First-principles data

With r2SCAN+rVV10, we obtain for Pm-3m CoAl(110) on Fm-3m TbAs(100) a work per unit area to separate the interface into two free surfaces of 1.99 J/m^2, a shortest film–substrate distance of 2.41 Å and a contact potential difference of 1.03 eV. With r2SCAN+rVV10, we obtain for the HfO2(010) [Pbca]/Si3Ge(112) [diamond structure (110)] interface a work per unit area to separate the interface into two free surfaces of 2.01 J/m^2, a shortest film–substrate distance of 1.73 Å and an interface dipole (ID) of -1.11 eV. With r2SCAN+rVV10, we obtain for the TiAl(001)/TaC(100) interface a work per unit area to separate the interface into two free surfaces of 4.12 J/m^2, a shortest film–substrate distance of 2.12 Å and a contact potential difference of 1.01 eV. With r2SCAN+rVV10, we obtain for the WS2(0001)/PrOI(001) interface a work per unit area to separate the interface into two free surfaces of 0.24 J/m^2, a shortest film–substrate distance of 3.63 Å and an interface dipole (ID) of 0.08 eV. With r2SCAN+rVV10, we obtain for P213 RuSi(110) on R-3m RbDyS2(10-11) a work per unit area to separate the interface into two free surfaces of 1.03 J/m^2, a shortest film–substrate distance of 2.16 Å and an interface dipole (ID) of 2.82 eV. Calculations on the Y4C5(010)/Ti4O5(101) interface with r2SCAN+rVV10 yield a work per unit area to separate the interface into two free surfaces of 3.21 J/m^2, a shortest film–substrate distance of 1.99 Å and a contact potential difference of -0.61 eV. With r2SCAN+rVV10, we obtain for the ZrSe2(0001)/Bi2O2S(110) interface a work per unit area to separate the interface into two free surfaces of 0.33 J/m^2, a shortest film–substrate distance of 3.32 Å and an interface dipole (ID) of 0.68 eV. Calculations on the Nb(110)/TiSi2(010) [Fddd] interface, lattice match 4 with r2SCAN+rVV10 yield a work per unit area to separate the interface into two free surfaces of 4.10 J/m^2, a shortest film–substrate distance of 2.51 Å and a contact potential difference of 0.191 eV.